crystal  space group  system  functional  result
Zn₂InGaAl₂Sn₂N₈  Pc  vacancy on the nitrogen sublattice (V_N)  the study of a defect in DD-RSH-CAM (in r2SCAN+rVV10's lattice)  distance of the anion vacancy's deepest level from a band edge, by DD-RSH-CAM 0.26 eV
PbMgGe2Cl8  P-1  -  r2SCAN+rVV10  energy above hull 65 meV/atom; cohesive energy 3.30 eV/atom; density 3.44 g/cm³; formation energy with spin-orbit coupling -1.312 eV/atom
Ba(OH)$_{2}$·H$_{2}$O(110) surface  Pmc2$_{1}$  terminated by O (out of OH) over H (out of OH) and BaH  r2SCAN+rVV10  outer atoms move out from slab middle (O) -0.19 Å
KCr$_{3}$Se$_{3}$  P6$_{3}$/m  -  r2SCAN shifted to the HSE06 gap  calculated onset above band gap 0.00 eV; onset of direct absorption at 10 per μm 1.80 eV; direct absorption at 589 nm 15 per μm; efficiency of an ideal solar cell 0.5 μm thick by direct absorption 29.6 %